## Fe5Sn (P4/mmm)
r2SCAN results
density: 8.226 g cm⁻³
average distance from each atom to its closest neighbor: 2.547 Å
lattice parameter a: 3.102 Å
lattice parameter c: 8.349 Å
mean bond length between the Sn site and its 8 nearest neighbours: 2.742 Å

## Hg5SeTe4 (R3m)
HISS results
mean atomic volume: 33.4 Å^3/atom